Calculated properties

[DFT-PBE] idealized high-cristobalite GaPO4: volume of the unit cell = 461.0 Å³, number of formula units Z = 4
[DFT (r2SCAN)] EuB4O7 in No. 31: cell volume = 201.4 Å³, number of atoms in the cell = 24
[DFT (r2SCAN)] Al4PSb3 in I-42m: unit-cell volume (16 atoms) = 430.8 Å³
[DFT (r2SCAN)] YbPtInGa in Pnma: cell volume V (16 atoms) = 329.3 Å³
[DFT (r2SCAN)] Ru2OsO6 in No. 136: unit cell volume (Z = 2) = 189.9 Å³, volume per atom = 10.55 Å³
[rev-vdW-DF2] ScGe2SbTe5 in No. 156: unit cell volume = 262.5 Å³, number of formula units Z = 1
[DFT-PBE] InMo in No. 221: unit cell volume (Z = 1) = 36.39 Å³
[DFT (r2SCAN)] Mo: volume of the conventional unit cell = 31.35 Å³, number of atoms in the cell = 2
[DFT (r2SCAN)] Rh2ZnGa in No. 123: unit cell volume (Z = 1) = 53.40 Å³
[SevenNet-0 (machine-learned potential)] CsTlSe in P4/nmm (remark: doubtful: it relaxed to a cell whose proportions differ from the given one's by over 8%): unit cell volume (Z = 2) = 234.3 Å³
[rVV10] Pb4Te2Br3Cl in No. 8: cell volume = 698.8 Å³, number of formula units Z = 2
[DFT (r2SCAN)] ThMgSi in I4/mmm: cell volume (12 atoms) = 281.4 Å³, volume per atom = 23.45 Å³
[r2SCAN+rVV10] Y10Bi3Sb3 in No. 189: conventional cell volume = 448.3 Å³, number of atoms in the cell = 16
[r2SCAN+rVV10] half-Heusler TiPtSn in F-43m: unit cell volume = 235.1 Å³, number of formula units Z = 4, volume per atom = 19.59 Å³
[DFT (r2SCAN)] Co3NiB2 in Pma2: unit-cell volume (12 atoms) = 103.1 Å³
[revPBE+D3] monoclinic LaNbO4: volume of the conventional unit cell (24 atoms) = 339.1 Å³, volume per atom = 14.13 Å³
[r2SCAN+D3(BJ)] C24H12Cl6 in No. 2 (remark: doubtful: the cell isn't fully relaxed): volume of the conventional unit cell (Z = 2) = 1056 Å³, volume per atom = 12.57 Å³
[DFT (r2SCAN)] Fr2KZnF6 in Fm-3m: unit-cell volume (Z = 4) = 756.0 Å³, volume per atom = 18.90 Å³
[PET-OMat-S (machine-learned potential)] Fe3Cu3Sb2As in P-6 (remark: not the ground state): conventional cell volume (9 atoms) = 146.7 Å³
[r2SCAN+rVV10] Ag7CuI8 in F-43m: unit cell volume (Z = 4) = 2141 Å³, volume per atom = 33.45 Å³
[MACE-MPA-0 (machine-learned potential)] Ni3Sb2 in No. 72: volume of the conventional unit cell = 321.0 Å³, number of formula units Z = 4, volume per atom = 16.05 Å³
[r2SCAN+rVV10] RbBi2CuBr8 in No. 2: cell volume V (12 atoms) = 418.6 Å³
[PET-OMat-S (machine-learned potential)] Sn2PbBi2 in No. 139: volume of the conventional unit cell = 325.6 Å³, number of formula units Z = 2
[DFT-PBEsol] Mg3Cu2Hg2P4 in P-3m1: unit cell volume (Z = 1) = 191.8 Å³